DFT results

According to r2SCAN, Sr7Au3 in P63mc has a unit cell volume (20 atoms) of 770.4 Å³.
At the PBEsol level, CaGaGeH in P3m1, #156 shows a unit cell volume (Z = 1) of 67.65 Å³.
According to r²SCAN+U, LiMnFeO4 in P4122 has a unit cell volume (28 atoms) of 282.0 Å³ and a volume per atom of 10.07 Å³.
According to PBEsol, wurtzite BP in P6$_{3}$mc, #186 has a cell volume (4 atoms) of 46.18 Å³.
At the r2SCAN level, monoclinic RuFeTe2Se2 in #10 (remark: doubtful) shows a cell volume V (Z = 1) of 119.5 Å³.
According to HSE06+D3, InGeSe$_{3}$ in R$\bar{3}$, #148 has a volume of the conventional unit cell (hexagonal axes, 30 atoms) of 724.2 Å³.
According to PET-MAD-S 1.6+D3(BJ) (machine-learned potential), CdSb$_{2}$S$_{4}$ in R$\bar{3}$m, #166 has a volume of the unit cell (hexagonal axes, Z = 3) of 479.4 Å³ and a volume per atom of 22.83 Å³.
According to PBE+D3, Ba$_{2}$ZnSi$_{2}$O$_{7}$ in C2/c, #15 has a cell volume of 717.1 Å³ and a number of atoms in the cell of 48.
At the r2SCAN level, TiPd$_{6}$Cu$_{2}$ in C2/m, #12 shows a cell volume (18 atoms) of 255.6 Å³ and a volume per atom of 14.20 Å³.
At the PET-MAD-S 1.6 (machine-learned potential) level, Ni$_{2}$AgSn in Fm$\bar{3}$m, #225 shows a volume of the conventional unit cell (16 atoms) of 232.3 Å³.
According to rev-vdW-DF2, Hg$_{2}$O in P2$_{1}$/m, #11 has a unit cell volume of 137.8 Å³, a number of atoms in the cell of 6 and a volume per atom of 22.96 Å³.
At the r2SCAN level, RaCaSe$_{2}$ in R$\bar{3}$m, #166 shows a cell volume V (hexagonal axes, 12 atoms) of 392.0 Å³.